| Compound | Space group | Method | n(0) | ε$_∞$ | n(589 nm) | Birefringence in the long-wavelength limit | Birefringence at 589 nm | Abbe number |
|---|---|---|---|---|---|---|---|---|
| potassium manganese neptunium oxide KMnNpO$_6$ | P312, no. 149 | r²SCAN shifted to the HSE06 gap | 2.08 | 4.34 | 2.17 | 0.305 | 0.362 | 15 |
| Rb$_3$Cd$_2$Br$_3$Cl$_4$ | Immm, no. 71 | r²SCAN+rVV10 shifted to the HSE06 gap | 1.75 | 3.07 | 1.79 | 0.035 | 0.043 | 26 |